Simulation summary

Mg₃₀ZnCrO₃₂ (P4/mmm) by r2SCAN+U -> 300 K effective density of valence-band states N_V 5.5e+20 per cm³, E(VB) − E(VB−1) in the spin channel of the valence-band maximum 1.55 eV